Calculated properties

PET-MAD-S 1.6 (machine-learned potential) gives triclinic Li4H4SeSO10 [No. 1] a cell volume (20 atoms) of 213.2 Å³.
r²SCAN+rVV10 predicts that 2H-tungsten(IV) selenide [P6$_3$/mmc] has a conventional cell volume (Z = 2) of 124.1 Å³.
r²SCAN gives CdPbSTe [Pmm2] a unit-cell volume of 121.1 Å³ and a number of atoms in the cell of 4.
r²SCAN gives ScTi$_4$N$_5$ [Immm] a volume of the conventional unit cell (20 atoms) of 196.0 Å³ and a volume per atom of 9.800 Å³.
HSE06 predicts that Lu2Si2O7 [C2/m] has a cell volume V of 277.6 Å³ and a number of atoms in the cell of 22.
r²SCAN+U gives Co$_5$F$_{14}$ [P-1] a cell volume V (Z = 1) of 241.9 Å³ and a volume per atom of 12.73 Å³.
WC predicts that rock salt titanium(III) nitride [Fm-3m] has a unit cell volume of 74.79 Å³ and a number of formula units Z of 4.
TM predicts that SrRu$_2$Ga$_2$ [I4/mmm] has a volume of the conventional unit cell (10 atoms) of 187.6 Å³.
r²SCAN gives copper(I) tetrathiophosphate [I-42m] a unit cell volume of 274.6 Å³ and a number of atoms in the cell of 16.
r²SCAN predicts that SrAuGa [Pnma] has a conventional cell volume of 283.0 Å³ and a number of formula units Z of 4.
r²SCAN gives PbHgF$_8$ [C2/m] a cell volume of 295.2 Å³ and a number of formula units Z of 2.
CHGNet 0.3.0 (machine-learned potential) predicts that cubic perovskite barium metastannate has a volume of the conventional unit cell of 73.44 Å³ and a number of formula units Z of 1.
MACE-MPA-0 (machine-learned potential) gives Pt$_4$Cu$_5$Al$_3$ [P3m1] a cell volume of 165.8 Å³ and a number of atoms in the cell of 12.
PBEsol predicts that RuWO$_5$ [I4mm] has a cell volume V (Z = 2) of 235.0 Å³.
r²SCAN gives CaCu5-type SrCu5 [P6/mmm] a conventional cell volume of 93.96 Å³ and a number of formula units Z of 1.
r²SCAN predicts that Na$_4$TcO$_5$ [P-1] has a volume of the conventional unit cell of 234.2 Å³ and a number of atoms in the cell of 20.